Simulation summary

tetragonal Ru$_4$GeSi (P4/mmm) by HSE06 => unit cell volume 88.80 Å³, number of formula units Z 1, volume per atom 14.80 Å³
Bi2Se (I41/amd) by PET-OMAD-S (machine-learned potential) => unit cell volume 374.7 Å³, number of formula units Z 4
monoclinic BaAuBiSe$_3$ (P2$_1$/m) by PBEsol => volume of the conventional unit cell (Z = 2) 336.3 Å³
anatase HfO2 (I41/amd) by vdW-DF-cx => volume of the conventional unit cell (Z = 4) 167.8 Å³, volume per atom 13.99 Å³